Computed values

crystal; symmetry; theory; remark; result
Al5N4P; Imm2, #44; DFT-HSE06; -; "unit cell volume 238.3 Å³; number of formula units Z 2"
Zn2Cd4S5Se; P1; Stillinger-Weber (force field); -; unit cell volume (12 atoms) 282.9 Å³
Zr2SnS3Se3; P3m1; rVV10; -; "unit cell volume 222.0 Å³; number of formula units Z 1"
Mo6W5Ru; Immm; PET-OMat-S (machine-learned potential); -; unit cell volume (24 atoms) 379.3 Å³
Sc10NiZn3; P63/mmc, #194; DFT-r2SCAN; -; "unit cell volume 584.4 Å³; number of formula units Z 2"
Zr2Ir; I4/mcm, #140; DFT-r2SCAN; -; unit cell volume (Z = 4) 244.3 Å³
LiNaSO4; I-4, #82; B1WC; -; unit cell volume (14 atoms) 188.9 Å³
MoB3; R-3m, #166; SevenNet-l3i5 (machine-learned potential); -; "unit cell volume (hexagonal axes, Z = 6) 204.6 Å³; volume per atom 8.527 Å³"
RbSnF3; Pm-3m, #221; SevenNet-l3i5 (machine-learned potential); -; "unit cell volume 106.5 Å³; number of formula units Z 1"
GdSI; Pmmn, #59; DFT-PBE; -; "unit cell volume 239.4 Å³; number of atoms in the cell 6"
Si-III; -; GFN1-xTB (tight binding); -; unit cell volume (16 atoms) 322.6 Å³
Cs2TcO3F3; P63mc; DFT-r2SCAN; -; "unit cell volume 355.9 Å³; number of atoms in the cell 18"
Fe2Ti8O19; C2/m, #12; r2SCAN+U; -; "unit cell volume 1212 Å³; number of formula units Z 4"
hexagonal VSi2; -; revTPSS; -; "unit cell volume 111.8 Å³; number of formula units Z 3"
WMoSe4; Pm, #6; HSE06+D3; -; "unit cell volume 113.4 Å³; number of formula units Z 1; volume per atom 18.90 Å³"
ScZr3N; Pm-3m; DFT-r2SCAN; -; "unit cell volume 95.31 Å³; number of formula units Z 1; volume per atom 19.06 Å³"
CoAl3; R-3m, #166; PET-OMat-S (machine-learned potential); -; unit cell volume (hexagonal axes, 12 atoms) 172.5 Å³
ordered Cd0.5Zn0.5; P-6m2, #187; r2SCAN+D3(BJ); -; unit cell volume (2 atoms) 35.01 Å³
ordered Sn0.5Si0.125Ge0.375; P3m1, #156; GFN1-xTB (tight binding); -; "unit cell volume 224.7 Å³; number of atoms in the cell 8"
CsPbI3; Pm-3m, #221; DFT-PBEsol; -; unit cell volume (5 atoms) 242.6 Å³
ScRuCoIn; F-43m, #216; DFT-PBEsol; -; unit cell volume (Z = 4) 245.0 Å³
BaLaCuTe2S; Cmcm, #63; r2SCAN+rVV10; -; "unit cell volume 707.8 Å³; number of atoms in the cell 24"
BaCuF4; Cmc21; DFT-PBEsol; -; "unit cell volume 343.3 Å³; number of formula units Z 4"
CdRhTe; F-43m; DFT-r2SCAN; -; unit cell volume (Z = 4) 258.7 Å³
Sc3S; R-3c, #167; DFT-PBEsol; -; "unit cell volume (hexagonal axes) 520.5 Å³; number of formula units Z 6; volume per atom 21.69 Å³"
Ag2MgSiTe4; I-4, #82; DFT-r2SCAN; -; "unit cell volume (Z = 2) 500.3 Å³; volume per atom 31.27 Å³"
SrAgSF; P4/nmm; DFT-HSE06; -; "unit cell volume (8 atoms) 152.1 Å³; volume per atom 19.01 Å³"
Au2TeS; Cmc21; AM05; doubtful: it relaxed to a cell whose proportions differ from the given one's by over 8%; "unit cell volume 371.8 Å³; number of formula units Z 4; volume per atom 23.24 Å³"
Hg3CdSeTe3; Pmm2, #25; r2SCAN+SOC; -; "unit cell volume 269.1 Å³; number of formula units Z 1; volume per atom 33.64 Å³"
UGe3; Pm-3m, #221; DFT-PBEsol; -; "unit cell volume 71.14 Å³; number of formula units Z 1"
Sc4In2AlN7; I4mm, #107; DFT-PBEsol; -; unit cell volume (28 atoms) 315.8 Å³
SnGe3Si4C8; R3m, #160; DFT-PBEsol; -; "unit cell volume (hexagonal axes) 559.3 Å³; number of formula units Z 3"